Hf2PtSe4TeS (Cm)
functional: DFT (LDA)
conventional cell volume (18 atoms): 407.0 Å³

Pb2GaSbO6 (P4/mmm)
functional: AM05
conventional cell volume (Z = 1): 125.6 Å³

Cs4Sn2Br3Cl9 (Cmm2)
functional: DFT-r2SCAN
conventional cell volume: 1200 Å³
number of formula units Z: 2

SnGeSe₂ (P2₁/m)
functional: rev-vdW-DF2
conventional cell volume: 204.4 Å³
number of formula units Z: 2